{"compound": "Ti2MnNiLa4O12", "space_group": "P-1", "system": "neutral Vac_{Ti} defect, Ti-rich", "method": "r2SCAN+U", "formation enthalpy [eV]": 7.34}
{"compound": "Y3CS2", "space_group": "C2/m", "method": "DFT (r2SCAN)", "unscreened intraband plasma energy [eV]": 4.15, "minimum Drude plasma frequency over polarization directions [eV]": 3.70, "ħω of the lowest plasmon [eV]": 1.55, "width of the transparent region above the plasmon frequency [eV]": 0.34, "solar absorptance of an opaque sample [%]": 60, "light transmittance τv of a 10 nm layer [%]": 64}
{"compound": "Mg6Co4ZnCdSi4", "space_group": "Cm", "method": "SevenNet-l3i5 (machine-learned potential)", "mean atomic volume [A^3/atom]": 15.3}
{"compound": "Sb2XeF16", "space_group": "P-1", "method": "r2SCAN+rVV10", "number of electrons in occupied 5s states per Sb atom": 0.6, "Sb 5s-band center vs. VBM (occupied states) [eV]": -6.73, "number of electrons in occupied 5p states per Sb atom": 0.8, "Sb 5p-band center vs. VBM (occupied states) [eV]": -3.40, "number of electrons in occupied 5p states per Xe atom": 2.1, "Xe 5p-band center vs. VBM (occupied states) [eV]": -7.16}